Simulation summary

In2S (space group Cmcm)
functional: DFT-PBEsol
lowest optical phonon at the zone centre (negative if imaginary): 27.07 cm⁻¹

Cr7(PO4)6 (space group P-1, triclinic)
functional: r²SCAN+U
nearest neighbours (P–O): 1.49 Å
nearest neighbours (Cr–O): 1.89 Å

Pna21 MgSiN2 (010)/R-3c Al2O3 (01-12)
functional: r²SCAN+rVV10 with HSE06 band edges
valence offset (film less substrate): 1.47 eV
conduction offset (film less substrate): -1.14 eV

Ru3As7P5 (space group P1)
functional: DFT-PBEsol
transverse speed of sound in a polycrystal: 3.716 km/s
elastic Debye temperature: 474.1 K

InNbO4 (space group Cmcm)
functional: DFT-r2SCAN
electrons per atom (filled shells, O 2p): 4.8
band centre from the valence band top (filled shells, O 2p): -1.92 eV

Ba2Mg(BO3)2 (space group R-3m, rhombohedral), oxygen monovacancy, at the chemical potential limit most favorable to the defect
functional: r²SCAN with HSE06 band edges
formation energy with Fermi level at valence band top (charge +2): -3.96 eV
formation energy with Fermi level at valence band top (charge +1): -1.38 eV
formation energy with Fermi level at valence band top (charge 0): 1.92 eV
formation energy with Fermi level at valence band top (charge -1): 7.10 eV
formation energy with Fermi level at valence band top (charge -2): 12.51 eV

Li2BaSiS4 (space group I-42m)
functional: DFT-r2SCAN
mean on site force constant (Li): 34 N/m
mean on site force constant (Ba): 80 N/m
mean on site force constant (Si): 311 N/m
mean on site force constant (S): 132 N/m

Hf4ZnInC2 (space group P-6m2, hexagonal), germanium on the indium site, sublattice concentration 1/4
functional: DFT-r2SCAN
density of states within about 0.4 eV of the Fermi level: 0.421 states/eV per atom

W2C (space group I4/mcm, tetragonal)
functional: DFT-PBEsol
energy of formation: 0.31 eV per atom
measured: W2C (phase not stated): formation enthalpy = -26.359 kJ/mol, or -0.091064 eV/atom (298 K)

AgGaSiO4 (space group I-4, tetragonal)
functional: DFT-r2SCAN
elastic constant (C16): 0.3 GPa

Mn2Pd3Cu2 (space group C2/m, monoclinic)
functional: DFT-r2SCAN
elastic constant (C11): 236 GPa
elastic constant (C12): 124 GPa
elastic constant (C13): 97.5 GPa
elastic constant (C22): 194 GPa
elastic constant (C23): 121 GPa
elastic constant (C33): 225 GPa

K3Ag2PbCl9 (space group P-3m1, trigonal)
functional: r²SCAN+rVV10
wavelength (dip in reflectance): 510 nm
reflectance (dip in reflectance): 1 %

Hf3GeSi (space group P4/mbm, tetragonal), substitutionally disordered alloy
functional: DFT-r2SCAN
mean nearest neighbour distances (Hf–Ge): 2.79 Å
mean nearest neighbour distances (Hf–Si): 2.78 Å
mean nearest neighbour distances (Ge–Ge): 2.59 Å
mean nearest neighbour distances (Ge–Si): 2.54 Å
mean nearest neighbour distances (Si–Si): 2.48 Å

OsAl2 (space group I4/mmm), temperature: 300, mass of: Al, mass: 9.0
functional: Boltzmann equation in r²SCAN, with Al's mass set to 9
mean lattice thermal conductivity at 300 K by the Boltzmann equation in r2SCAN, with one element's mass changed: 37.35 W/(m K)
lattice thermal conductivity in its best direction at 300 K by the Boltzmann equation in r2SCAN, with one element's mass changed: 39.52 W/(m K)
lattice thermal conductivity in its worst direction at 300 K by the Boltzmann equation in r2SCAN, with one element's mass changed: 33.00 W/(m K)
ratio of the best direction's lattice thermal conductivity to the worst's at 300 K by the Boltzmann equation in r2SCAN, with one element's mass changed: 1.20
mean lattice thermal conductivity with one isotope of each element at 300 K by the Boltzmann equation in r2SCAN, with one element's mass changed: 39.85 W/(m K)
mean width of the phonons, as a share of their frequency, at 300 K by the Boltzmann equation in r2SCAN, with one element's mass changed: 0.83 %

PtOF2 (space group Pca21, orthorhombic)
functional: r²SCAN+rVV10
remark: elastically unstable
elastic constant (C11): 194 GPa
elastic constant (C12): 31.8 GPa
elastic constant (C13): 90.9 GPa
elastic constant (C22): 86.0 GPa
elastic constant (C23): 29.6 GPa
elastic constant (C33): 187 GPa

Li3(N2H4)(BH4)3 (space group P21)
functional: DFT-r2SCAN
powder d: 0.12 pm/V
largest d with pump and harmonic polarised alike: 0.20 pm/V
Miller ratio: 0.042 pm/V